compound  space group  case  expt.  method  result
alpha-AlNaO2  R-3m, no. 166  -  -  r2SCAN0  volume 9.2 Å³ per atom
gamma-CuBr  F-43m  -  density = 5.05 g/cm³, cohesive energy = 135 kcal/mol, or 2.93 eV per atom (thermochemical cycle)  r2SCAN  density 5.28 g/cm³; energy above competing phases 48 meV/atom; cohesive energy 2.94 eV/atom
Fe3Li3O8Pd  R-3m, no. 166  -1.6% biaxial strain in the (0001) plane  -  revTPSS  computed band gap 0.00 eV
WMoO6  Pm  -  -  r2SCAN+D4  magnetic moment 0.00 μB per atom
Al2Ga2InP6Y  Cm, no. 8  -1.6% biaxial strain in the (010) plane  -  HSE06@PBE  computed smallest direct gap 2.018 eV
GeRu2Si  P4/mmm, no. 123  -  -  PET-OMat-S (machine-learned potential)  lowest optical phonon at the zone centre (negative if imaginary) 95.14 cm⁻¹
GeSi3  P-4m2, no. 115  +3.6% biaxial strain in the (110) plane, other dimensions held  -  r2SCAN  energy relative to the unstrained cell 33.11 meV/atom; mean in-plane stress, positive in tension 6.662 GPa
BrILi2  R-3m, no. 166  -  -  r2SCAN+D4  lowest optical vibration 56 cm⁻¹; highest vibration at Γ, with the longitudinal shift 332 cm⁻¹; total width of the hyperbolic ranges 12 cm⁻¹; lowest polar vibration 56 cm⁻¹